With r2SCAN+U, we obtain for CaLaFeMoO6 (space group Pc) a theoretical band gap of 1.0 eV.